1. V6RhIr (space group Pm-3): r²SCAN N(EF) with SOC 0.49 per eV per atom, atomization energy per atom with SOC 5.40 eV per atom
2. Ta2GeC (space group P6_3/mmc): r²SCAN N(EF) with SOC 0.28 per eV per atom
3. epsilon-Au3In: r²SCAN N(EF) with SOC 0.32 per eV per atom
4. Sc2HfRu2 (space group Cmmm): r²SCAN N(EF) with SOC 0.40 per eV per atom, atomization energy per atom with SOC 5.83 eV per atom
5. La4IrPd (space group P21/m): r²SCAN N(EF) with SOC 1.01 per eV per atom
6. Hf3Ru2Cu (space group P4/mmm): r²SCAN N(EF) with SOC 0.49 per eV per atom, atomization energy per atom with SOC 6.30 eV per atom
7. Pd7AuSb2 (space group I4/mmm): r²SCAN N(EF) with SOC 0.36 per eV per atom
8. Th2CuSi3 (space group P-6m2): r²SCAN N(EF) with SOC 0.37 per eV per atom